Computed values

## HfIn3NiRh2Zr2 (Amm2, #38)
r2SCAN results
states at the Fermi level per eV per atom of its element (Hf 5d): 0.43
states at the Fermi level per eV per atom of its element (Zr 4d): 0.51
states at the Fermi level per eV per atom of its element (Ni 3d): 0.36
states at the Fermi level per eV per atom of its element (Rh 4d): 0.35
states at the Fermi level per eV per atom of its element (In 5s): 0.018
states at the Fermi level per eV per atom of its element (In 5p): 0.29

## Ag2La (Imma, #74)
r2SCAN results
states at the Fermi level per eV per atom of its element (La 5d): 1.44
states at the Fermi level per eV per atom of its element (La 4f): 0.16
states at the Fermi level per eV per atom of its element (Ag 4d): 0.043

## Au3In2Pd2 (C2/m, #12)
r2SCAN results
states at the Fermi level per eV per atom of its element (Pd 4d): 0.20
states at the Fermi level per eV per atom of its element (Au 5d): 0.080
states at the Fermi level per eV per atom of its element (In 5s): 0.11
states at the Fermi level per eV per atom of its element (In 5p): 0.32

## Ni4PdIn (F-43m)
r2SCAN results
states at the Fermi level per eV per atom of its element (Ni 3d): 0.84
states at the Fermi level per eV per atom of its element (Pd 4d): 0.32
states at the Fermi level per eV per atom of its element (In 5s): 0.076
states at the Fermi level per eV per atom of its element (In 5p): 0.20